DFT results

compound  symmetry  theory  remark  result
RuZnSn  Cmcm, No. 63  DFT (r2SCAN)  -  total spin moment 0.00 μB per formula unit
Pd3AgAu  C2/m, No. 12  DFT (r2SCAN)  -  total spin moment 0.22 μB/formula unit
PbMn3O7  P2_1/m, No. 11  PBE+U  another spin order may be lower  net moment per formula unit 9.01 μB
PRhF6  R-3  HISS  another spin order may be lower  total magnetic moment per formula unit 2.0 μB
LiZn8InSe7S3  P2/m, No. 10  r²SCAN+rVV10  -  net magnetic moment 0.00 μB/formula unit
La3H8  Immm  r²SCAN+rVV10  -  total magnetic moment per formula unit 0.00 μB
Sr2TiCoO6  P4/mmm, No. 123  DFT (LDA)  doubtful: the k-mesh, or the interpolation on it, may be too coarse  net magnetic moment 1.63 μB per formula unit
CaSiB2O6  C2/c, No. 15  DFT-PBE  -  total magnetic moment per formula unit 0.00 μB
NbNi8  I4/mmm, No. 139  r²SCAN+rVV10  -  net moment per formula unit 2.46 μB
Pb3O4  Pbam  hybrid DFT (HSE06)  -  magnetic moment 0.00 μB per formula unit
HfCo3B4  P6_3/m, No. 176  DFT-PBE  -  magnetic moment per formula unit 0.00 μB
Hf3ZrO  Cm, No. 8  DFT (r2SCAN)  -  net magnetic moment 0.00 μB/formula unit